Calculated properties

* fcc Au(111) deposited on orthorhombic In4Te3(010): r2SCAN+rVV10 (remark: this method failed a lab check: work of separation) ideal work of separation 0.71 J/m2
* hexagonal LaZn5(0001) deposited on antifluorite Ir2P(100): r2SCAN+rVV10 ideal work of separation 4.20 J/m2, closest atomic contact across the interface 2.46 Å, work function of LaZn5 minus that of Ir2P -0.61 eV